With DFT (PBE), we obtain for the (1 0 0) surface plane of stishovite (silica) in P4_2/mnm, #136 (6.4 Å thick layer) a surface energy γ of 0.98 J m⁻². Experimentally, SiO2 (amorphous) has a mean surface energy of 0.27 J/m² (surface enthalpy). With DFT (PBE), we obtain for the (1 1 1) surface plane of cuprite (cuprous oxide) (10.0 Å thick layer) a surface energy γ of 0.74 J m⁻². Calculations on the (0 0 1) surface plane of HfSiS in P4/nmm, #129 with r²SCAN+rVV10 yield a surface energy γ of 0.60 J m⁻². Calculations on the (001) surface of Pt5GaP in P4/mmm (another cut) with r2SCAN meta-GGA yield a surface energy γ of 1.53 J m⁻². With SevenNet-0 (machine-learned potential), we obtain for the (11-20) surface plane of silver chromium disulfide (AgCrS2) in R3m, #160 (5.2 Å thick layer) a surface energy γ of 0.51 J m⁻². Calculations on the (0 0 1) surface plane of rock salt hafnium carbide (13.9 Å thick layer) with PET-OMat-S (machine-learned potential) yield a surface energy γ of 1.72 J m⁻². In the lab, HfC (phase not stated) shows a mean surface energy of 1.825 J/m² (1773 K, multiphase equilibrium). Calculations on the (11-20) surface of InGaPSb in R3m (8.6 Å film) with DFT (PBE) yield a surface energy γ of 0.23 J m⁻². Calculations on the (11-20) surface of Fe2TeSe in R-3m (5.5 Å film) with PET-OMat-S (machine-learned potential) yield a surface energy γ of 0.49 J m⁻². With DFT (PBEsol), we obtain for the (100) surface of CuSnO2 in P4/nmm (7.6 Å film) a surface energy γ of 0.51 J m⁻². With r2SCAN meta-GGA, we obtain for the (10-12) surface plane of PtAcSi in P6_3/mmc, #194 a surface energy γ of 0.98 J m⁻². Calculations on the (0 0 1) surface plane of Ni2BaGe2 in I4/mmm, #139 (without spin polarization) with DFT (PBE) yield a surface energy γ of 0.72 J m⁻². Calculations on the (0 0 1) surface plane of orthorhombic iridium monosilicide (9.5 Å thick layer) with PET-OMat-S (machine-learned potential) yield a surface energy γ of 1.94 J m⁻². Calculations on the (001) surface of SrIr2Al2 in I4/mmm with r2SCAN meta-GGA yield a surface energy γ of 1.39 J m⁻². With optB88-vdW, we obtain for the (010) surface of IrPtSi2 in Pmc21 (18.1 Å film) (remark: doubtful: it includes the strain energy of another functional's geometry) a surface energy γ of 2.32 J m⁻². Calculations on the (10-12) surface of CuScS2 in P3m1 with r²SCAN+rVV10 yield a surface energy γ of 0.72 J m⁻². Calculations on the (0 1 0) surface plane of Ga2In3P3As2 in Imm2, #44 (4.1 Å thick layer) with PET-MAD-S 1.6 (machine-learned potential) yield a surface energy γ of 0.56 J m⁻².